DD-RSH-CAM run on Sc₂(SeO₃)₃ (scandium selenite) [P6₃/m], C_O, Wyckoff 12i, at 0.17 0.75 0.58 in direct coordinates (remark: further charges may be stable) finished: transition level above valence band (0/-2) = 5.40 eV, transition level below conduction band (0/-2) = 2.59 eV